DFT results

Within HISS, cubic Laves phase lanthanum dialuminide is found to have a conventional cell volume of 540.8 Å³, a number of formula units Z of 8 and a volume per atom of 22.53 Å³.
KAgO (I4/mmm) was studied in DFT-PBE, where its unit cell volume equals 553.4 Å³, its number of atoms in the cell equals 24 and its volume per atom equals 23.06 Å³.
In₃Al₃As₅P (Cm) was studied in DFT-PBEsol, where its conventional cell volume (24 atoms) equals 597.7 Å³.
BaLaCr₂O₆ (P4/mmm) was studied in r2SCAN+U, where its volume of the unit cell (Z = 2) equals 236.8 Å³.
InGa₂P₃ (C222) was studied in DFT-PBEsol, where its unit-cell volume equals 522.5 Å³ and its number of atoms in the cell equals 24.
PdAg₃Au₃In₅ (P3m1) was studied in DFT-r2SCAN, where its conventional cell volume equals 260.5 Å³ and its number of formula units Z equals 1.
In₂NP (P4̄m2) was studied in MACE-MPA-0 (machine-learned potential), where its unit cell volume equals 81.83 Å³, its number of atoms in the cell equals 4 and its volume per atom equals 20.46 Å³.
Within DFT-r2SCAN, IrGe₂ (Fm3̄m) is found to have a unit-cell volume (Z = 4) of 207.2 Å³.
Within DFT-r2SCAN, elemental lead (Pb) (Fm3̄m) is found to have a cell volume (4 atoms) of 123.7 Å³ and a volume per atom of 30.93 Å³.
Sc₂GeO₂ (I4/mmm) was studied in DFT-PBEsol, where its unit cell volume (Z = 2) equals 154.7 Å³ and its volume per atom equals 15.47 Å³.
Within DFT-PBEsol, Cs₄CrS₄ (I4̄2m) is found to have a cell volume V of 634.6 Å³ and a number of atoms in the cell of 18.
V₂Pd₈In (C2/m) was studied in DFT-r2SCAN, where its volume of the unit cell equals 333.1 Å³, its number of atoms in the cell equals 22 and its volume per atom equals 15.14 Å³.
Within SevenNet-0 (machine-learned potential), TiInO₃ (R3c) is found to have a unit cell volume (hexagonal axes, Z = 6) of 357.9 Å³.
Li6AsO5I (F-43m) was studied in DFT (LDA), where its volume of the unit cell equals 608.1 Å³ and its number of formula units Z equals 4.
PbVWO₆ (P4mm) was studied in DFT-r2SCAN, where its volume of the unit cell equals 124.7 Å³ and its number of formula units Z equals 1.
Within DFT-r2SCAN, GdAlH₆ (R3̄m) is found to have a unit-cell volume (hexagonal axes) of 207.1 Å³ and a number of atoms in the cell of 24.